* Pu3TlK4O12 (Fmmm): r²SCAN shifted to the HSE06 gap calculated energy difference ΔE (absorption onset minus band gap) 0.24 eV, photon energy hν at the 10 per micron onset of direct absorption 2.61 eV, absorption coefficient at 589 nm from direct transitions 4.9 per μm, theoretical maximum power conversion efficiency of a 0.5 μm thick solar cell from direct absorption 24.9 %
* Ir3ZrY2 (P-3m1): r²SCAN R(450 nm) 37 %, R(550 nm) 43 %, R(633 nm) 53 %, R(650 nm) 55 %
* Np3LaTl4O12 (Im-3m): HSE06 calculated E_gap 2.75 eV
* C14H17FN2O2S (P21): r²SCAN+rVV10 formation energy relative to the convex hull 244 meV/atom, energy of cohesion 4.70 eV/atom, volumetric mass density 1.46 g/cc
* AlCu2Hf2 (P4/mbm): r²SCAN volume 16.6 Å^3/atom
* Ni8As (I4/mmm): r²SCAN R(450 nm) 62 %, R(550 nm) 67 %, R(633 nm) 67 %, R(650 nm) 68 %
* Ga2Si2O7 (P2_1/c), vanadium replacing Ga: r²SCAN with HSE06 band edges E(+1/+2) - E_VBM 0.98 eV, E_CBM - E(+1/+2) 4.85 eV, E(0/+1) - E_VBM 2.95 eV, E_CBM - E(0/+1) 2.88 eV, E(−1/0) - E_VBM 5.17 eV
* BiPd3Sr2Sb4 (P-4m2): r²SCAN+rVV10 N(EF) with SOC 0.38 per eV per atom
* CuRhTa (Imm2): r²SCAN electric field gradient Vzz at Cu 0.14 ×10²¹ V/m², electric field gradient asymmetry η at the copper nucleus 0.15, absolute value of eQV_zz/h at the copper nucleus 0.757 MHz, highest nuclear quadrupole resonance frequency of copper 0.380 MHz
* orthorhombic copper germanate, -1% biaxial strain in the (001) plane: MGGAC (remark: not the ground state) magnetic moment per atom 0.20 μ_B/atom
* Cu6SnWS8 (F-43m), Mg on Cu's site: r²SCAN with HSE06 band edges (remark: further charges may be stable) zero-phonon transition energy for hole capture by the q = 0 defect 1.07 eV, dFC (hole capture, initial charge state 0) 0.13 eV, average phonon energy for hole capture in charge state 0 40 meV, lower bound to the Huang-Rhys S factor for hole capture at a centre in charge state 0 3.2, classical hole capture barrier from the configuration coordinate diagram (initial charge 0) 1.76 eV, emission peak energy for radiative hole capture in charge state 0 0.94 eV
* Ga3Ta5 (I4/mcm): r²SCAN B0 199 GPa
* ThCu2Rb2Te4 (C2/m): r²SCAN+rVV10 electron effective mass 0.60 m_e
* Sr2(CN2)ICl (Cm): r²SCAN electron effective mass along b 0.41 m_e, conduction-band effective mass at 17° from the normal to the (001) plane 0.45 m_e, electron effective mass at 17° from the a axis 0.64 m_e
* NiFe3O6 (Cmmm): PBEsol (remark: doubtful) volume 9.3 Å^3/atom
* CaO2 (C2/c), O vacancy, in equilibrium with the phases into which the crystal would decompose: r²SCAN with HSE06 band edges formation energy in the 0 charge state with the Fermi level at the valence band maximum 0.76 eV, formation energy in the -1 charge state with the Fermi level at the valence band maximum 3.01 eV, formation energy in the -2 charge state with the Fermi level at the valence band maximum 5.51 eV
* CdB2O6H4 (C2/c): r²SCAN shifted to the HSE06 gap photon energy hν at the 1 per micron onset of direct absorption 6.74 eV, calculated energy difference ΔE (absorption onset minus band gap) 0.72 eV, photon energy hν at the 10 per micron onset of direct absorption 7.14 eV, absorption coefficient at 589 nm from direct transitions 0.00 per μm, theoretical maximum power conversion efficiency of a 0.5 μm thick solar cell from direct absorption 0.0 %
* zinc-blende InP (F-43m), S on P's site next to a vacancy of P: r²SCAN (remark: the host may rearrange around S_P–v_P(0)) metastable E(0/+1) - E_VBM 0.42 eV
* NpI4 (C2/c): r²SCAN+rVV10 shifted to the HSE06 gap refractive index in the long-wavelength limit 2.28, ion-clamped dielectric constant 5.21, real refractive index (589 nm) 2.57, static electronic birefringence 0.158, birefringence Δn at 589 nm 0.307, photon energy hν at the 1 per micron onset of direct absorption 1.58 eV
* tetragonal Ag2BaGeS4 (001)/SiO2 (001) [I-42d]: r²SCAN+rVV10 minimum distance across the interface d_min 2.16 Å, interface dipole potential step ΔV -2.42 eV
* Al4AgCu3Ca2 (P-4m2): r²SCAN (remark: metallic, and in good metals electrons carry most of the heat) Pugh's ratio B/G 2.61, longitudinal wave velocity 5.12 km s⁻¹, shear-wave speed cs 2.58 km s⁻¹, average acoustic velocity 2.89 km s⁻¹, Debye temperature 326 K, minimum lattice thermal conductivity 0.82 W m-1 K-1
* K (Im-3m), +2% biaxial strain in the (001) plane: optPBE-vdW ab-plane ρ × λ 21.89 10⁻¹⁶ Ω m², c-axis resistivity–mean free path product 21.96 10⁻¹⁶ Ω m², ΔE vs. the undeformed cell 0.606 meV/atom, average in-plane stress (tensile positive) 0.066 GPa
* TaNi2BO6 (Pnma): r²SCAN+U volumetric mass density 6.87 g/cc, decomposition energy ΔEd (compound minus competing phases) -2 meV/atom
* magnesium tetraphosphide (MgP4) (P2_1/c): r²SCAN formation energy relative to the convex hull 0.0 meV/atom, energy of cohesion 3.45 eV/atom, volumetric mass density 2.49 g/cc; vs experimental value: density 2.56 g/cm³ (CdP4 type, powder, directly measured density)
* Zn3RuLa2 (R-3m), V_La^0 center, 24-atom cell: r²SCAN DOS near EF (about ±0.4 eV) 0.610 states/eV per atom
* Ag2CuAu3 (C2/m), +3% uniaxial strain along [010]: PBEsol DOS near EF (about ±0.2 eV) 0.265 states/eV per atom, ΔE vs. the undeformed cell 2.136 meV/atom, uniaxial tensile stress (negative in compression) 1.377 GPa
* PuMn2Ac3N6 (C2/m): r²SCAN magnetic moment per atom 0.00 μ_B/atom
* wurtzite AlN (P63mc), Cr on Al's site, in the growth that favours it most: r²SCAN with HSE06 band edges midgap formation energy 1.72 eV
* GaZn2Rh4Ti (P4/mmm): r²SCAN stiffness matrix element C11 342 GPa, stiffness matrix element C12 126 GPa, stiffness matrix element C13 162 GPa, stiffness matrix element C33 309 GPa, stiffness matrix element C44 105 GPa, stiffness matrix element C66 86.0 GPa
* Bi3AgS5(0 1 0) surface (C2/m), terminated by Bi3AgS5 over Bi3AgS5: r²SCAN surface energy σ 0.40 J/m^2
* MgZn3Se2Te2 (P3m1), -1.2% biaxial strain in the (0001) plane: vdW-DF2 wavenumber of the lowest-lying optical phonon at the Brillouin zone centre (negative if imaginary) 34.70 cm^-1
* Cd3MgTe4 (I-42m): r²SCAN and r²SCAN+rVV10 ordinary refractive index 2.584, refractive index for light polarized along the c axis 2.581